Sn2InAg7 (C2/m); r2SCAN meta-GGA; unit cell volume 384.3 Å³; number of atoms in the cell 20
ordered Hf0.5Zr0.5NiSi2 (P4mm); HSE06 hybrid DFT; unit cell volume 119.4 Å³; number of atoms in the cell 8
Sn2Ge3Se6 (C2); r2SCAN meta-GGA; unit cell volume 560.4 Å³; number of formula units Z 2
Pb5Zn3O8 (P4mm); DFT-LDA; unit cell volume 273.6 Å³; number of atoms in the cell 16; volume per atom 17.10 Å³